formula	case	functional	remark	result
a-SiO2	Lu_Si	HSE06 hybrid DFT	this method missed its lab check; a learned potential made the glass; HSE06 spreads holes too much in silica	standard deviation of the vertical 0 → -1 trap level above the valence band edge, taken over sites 0.63 eV; standard deviation of the vertical -1 → 0 trap level above the valence band edge, taken over sites 0.12 eV
a-HfSiO4	Ag_Hf	HSE06 hybrid DFT	this method missed its lab check; a learned potential made the glass	standard deviation of the vertical 0 → -1 trap level above the valence band edge, taken over sites 0.25 eV; standard deviation of the vertical -1 → -2 trap level above the valence band edge, taken over sites 0.47 eV; standard deviation of the vertical -2 → -1 trap level above the valence band edge, taken over sites 0.19 eV; standard deviation of the vertical -2 → -3 trap level above the valence band edge, taken over sites 0.31 eV; standard deviation of the vertical -3 → -2 trap level above the valence band edge, taken over sites 0.38 eV
amorphous Nb2O5	interstitial Cu	HSE06 hybrid DFT	this method missed its lab check; a learned potential made the glass	standard deviation of the vertical +3 → +2 trap level above the valence band edge, taken over sites 0.20 eV; standard deviation of the vertical +2 → +1 trap level above the valence band edge, taken over sites 0.42 eV; standard deviation of the vertical +1 → +2 trap level above the valence band edge, taken over sites 0.26 eV
a-Y2O3	B_i	HSE06 hybrid DFT	this method missed its lab check; a learned potential made the glass	standard deviation of the vertical +1 → +2 trap level above the valence band edge, taken over sites 0.27 eV
a-Hf2Si2N2O5	Ni_Si	HSE06 hybrid DFT	this method missed its lab check in oxides; a learned potential made the glass; only 2 of 6 sites gave a value	standard deviation of the vertical +1 → 0 trap level above the valence band edge, taken over sites 0.52 eV; standard deviation of the vertical 0 → +1 trap level above the valence band edge, taken over sites 0.57 eV; standard deviation of the vertical -2 → -3 trap level above the valence band edge, taken over sites 0.03 eV
amorphous HfO2	interstitial Cl	HSE06 hybrid DFT	this method missed its lab check; a learned potential made the glass; only 2 of 6 sites gave a value	standard deviation of the vertical -1 → 0 trap level above the valence band edge, taken over sites 0.15 eV
a-ZrO2	Pd_Zr	HSE06 hybrid DFT	this method missed its lab check; a learned potential made the glass; often inside a band	standard deviation of the vertical -2 → -3 trap level above the valence band edge, taken over sites 0.25 eV
amorphous Ta2O5	Te on Ta's site	HSE06 hybrid DFT	this method missed its lab check; a learned potential made the glass	standard deviation of the vertical +1 → 0 trap level above the valence band edge, taken over sites 0.13 eV; standard deviation of the vertical 0 → +1 trap level above the valence band edge, taken over sites 0.41 eV; standard deviation of the vertical 0 → -1 trap level above the valence band edge, taken over sites 0.34 eV; standard deviation of the vertical -1 → 0 trap level above the valence band edge, taken over sites 0.22 eV